At the r2SCAN+rVV10 level, a 2D sheet of orthorhombic MoTe₄W [No. 51] (1L) shows a surface ionization potential (IP) of 4.94 eV.
At the HSE06@PBE level, the (111) surface of diamond cubic Si [Fd-3m] (15.7 Å film, hydrogen-capped) shows a surface ionization potential (IP) of 5.04 eV.
According to PBE0@PBE, a 2D sheet of GeS₄Sb₂ (remark: doubtful) has an ionization potential (IP) of 6.61 eV.
At the PBE level, a (010)-oriented monoclinic AlN₂Sc surface [No. 8] (film 10.1 angstroms in thickness) shows a surface ionization potential (IP) of 4.47 eV.
According to rev-vdW-DF2, a 2D sheet of tetragonal O₄Pb₃Sn [No. 107] (1L) (remark: doubtful) has a surface ionization potential (IP) of 4.46 eV.
At the PBE level, a (100)-oriented β-GaInO₃ surface (film 19.4 angstroms in thickness) shows a surface ionization potential (IP) of 6.63 eV.
According to LDA, a 2D sheet of monoclinic tungsten sulfoselenide [No. 12] (1L) has a surface ionization potential (IP) of 5.64 eV.
According to PBE+D3(BJ), a sheet of WMoSe3Te [Pmc21] (1 layer) (remark: doubtful) has a surface ionization potential (IP) of 5.25 eV.
At the PBEsol+D3(BJ) level, a (110)-oriented B1 cesium chloride surface (film 9.8 angstroms in thickness) shows a surface ionization potential (IP) of 5.40 eV. When CsCl (Pm-3m) is measured, the surface ionisation energy is 7.71 eV (photoelectric threshold).
At the r2SCAN+rVV10 level, a (001)-oriented monoclinic Ag₃LaO₆ surface [No. 12] shows a surface ionization potential (IP) of 6.05 eV.
At the PBEsol level, a 2D sheet of HfRe₂S₃Se₃ (remark: doubtful) shows an ionization potential (IP) of 5.17 eV.
According to LAK, a (311)-oriented antifluorite magnesium germanide surface [No. 225] (film 17.3 angstroms in thickness) has a surface ionization potential (IP) of 3.82 eV.
At the HSE06 level, the (100) surface of InGa2Sb3 [Imm2] (6.6 Å film) (remark: doubtful: the step to a band edge, which was taken from another method's bands, may not hold here) shows a surface ionization potential (IP) of 4.92 eV.
At the r2SCAN+D3(BJ) level, a 2D sheet of trigonal InScSe₃ [No. 156] (1L) (remark: doubtful) shows a surface ionization potential (IP) of 4.97 eV.
At the PBE level, the (001) facet of reidite (zirconium silicate) [No. 88] (film 13.3 angstroms in thickness) shows a surface ionization potential (IP) of 7.39 eV.
According to PBEsol, the (010) surface of CsHClF [Ima2] (10.3 Å film) has a surface ionization potential (IP) of 6.63 eV.